We ran GAM on ZrFeCo4 (space group No. 216) and found that its magnetization M is 1.5 μB per atom.

When Ba2Ni2Cu (space group R-3m) is calculated with r²SCAN+rVV10, the magnetization M is 0.0 μB per atom.

We ran DFT-r2SCAN on Ti3VB4CO (space group No. 160) and found that its magnetization M is 0.0 μB per atom.

We ran DFT-r2SCAN on HfZr4TiSi4 (space group No. 83) and found that its magnetization M is 0.0 μB per atom.

We ran DFT-r2SCAN on CoPt4 (space group No. 139) and found that its magnetization M is 0.7 μB per atom.

When CuNiF5 (space group No. 2) is calculated with r²SCAN+U, the magnetization M is 0.0 μB per atom.

We ran PBEsol+SOC on CrCo2Ge (space group No. 123) (biaxially strained by +1.6% in the (110) plane) and found that its magnetization M is 1.0 μB per atom.

When a (010) slab of Na2US3 (space group No. 12) (11.9 Å thick) is calculated with DFT-HSE06, the magnetization M is 0.3 μB per atom.

When zirconium nitride bromide (space group No. 166) is calculated with DFT-r2SCAN, the magnetization M is 0.0 μB per atom.

We ran DFT-r2SCAN on Zr2MnZn (space group No. 123) and found that its magnetization M is 0.5 μB per atom.

When Fr2NpF6 (space group No. 164) is calculated with DFT-r2SCAN, the magnetization M is 0.0 μB per atom.

When MgV3Fe8 (space group No. 160) (fixed MgTa3Fe8 cell) is calculated with DFT-r2SCAN (remark: doubtful), the magnetization M is 1.3 μB per atom.

When C7H9CuNO7P2 (space group No. 2) is calculated with r²SCAN+rVV10, the magnetization M is 0.0 μB per atom.

We ran DFT-r2SCAN on BaMg2O3 (space group No. 36) and found that its magnetization M is 0.0 μB per atom.

When NbMo4N3 (space group No. 12) is calculated with DFT-r2SCAN, the magnetization M is 0.0 μB per atom.

We ran DFT-r2SCAN on V3Cr2Al2 (space group No. 166) and found that its magnetization M is 0.2 μB per atom.

We ran DFT-r2SCAN on Ag2SiO5 (space group No. 1) (remark: the magnetic order is undecided) and found that its magnetization M is 0.0 μB per atom.

When cubic pyrochlore Ca2Os2O7 is calculated with DFT-r2SCAN, the magnetization M is 0.0 μB per atom.

When HfTaMn2Ir2Al2 (space group No. 115) is calculated with DFT-r2SCAN, the magnetization M is 0.0 μB per atom.

We ran DFT-r2SCAN on Sr2Ca2Ni13 (space group No. 166) (remark: the magnetic order is undecided) and found that its magnetization M is 0.0 μB per atom.

We ran DFT-r2SCAN on FeGa2Al (space group No. 65) and found that its magnetization M is 0.0 μB per atom.

When Fe2Ni2Pd3 (space group No. 12) is calculated with DFT-r2SCAN, the magnetization M is 1.3 μB per atom.

We ran DFT-r2SCAN on Ag2HgSnTe4 (space group I-4) and found that its magnetization M is 0.0 μB per atom.

When (H2S)2(As4S4) (space group P-1) is calculated with r²SCAN+rVV10, the magnetization M is 0.0 μB per atom.